Simulation summary

K2U3TaO12 (C2/m)
functional: r²SCAN+U
energy above hull: 73 meV/atom
density: 5.77 g/cm³

rutile VO2 (P42/mnm), +1.5% biaxial strain in the (110) plane, other dimensions held
functional: HSE
remark: doubtful: the result may have an error that comes from the set-up or the analysis
lowest optical phonon at the zone centre (negative if imaginary): -243.5 cm⁻¹

P6/mmm SrPd5(10-10) on I-42m Cu2ZnSiTe4(001)
functional: r²SCAN+rVV10
remark: this method failed a lab check: work of separation
work of separation: 2.08 J/m²

La$_{2}$NiZrS$_{5}$ (#36)
functional: r²SCAN
elastic constant (C11): 179 GPa
elastic constant (C12): 48.9 GPa
elastic constant (C13): 61.7 GPa
elastic constant (C22): 128 GPa
elastic constant (C23): 65.1 GPa
elastic constant (C33): 129 GPa